We ran r²SCAN on ZnCaLi2Rb2Se4 (space group C222) and found that its electron effective mass is 0.32 m_e.

We ran r2SCAN + SOC on holes in FeSi (space group Pm-3m) (remark: The undoped crystal's own electrons and holes change the coefficient by 10 μV/K or more up to 10²¹ per cm³ at 300 K, up to 10²¹ at 600 K and up to 10²¹ at 900 K, and the second set's often at heavier doping and lower temperature too. Those values hang on the overlap, and on giving electrons and holes the same relaxation time) and found that its maximum power factor divided by relaxation time at 300 K is 8.1 ×10¹⁰ W/(m K² s), its maximum power factor divided by relaxation time at 600 K is 18 ×10¹⁰ W/(m K² s) and its maximum power factor divided by relaxation time at 900 K is 21 ×10¹⁰ W/(m K² s).

We ran r2SCAN+U on MnCo3MgO8 (space group C2) and found that its Néel temperature T_N is 3.6 K, its magnetic ordering temperature in the mean-field approximation is 30 K and its paramagnetic Curie temperature θ_p is -5.3 K.

We ran HSE on a thin film exposing the (001) face of Zn2Rh4Sr3 (~8 Å thick, indexed on the ordered crystal's axes) and found that its computed energy band gap is 0.00 eV.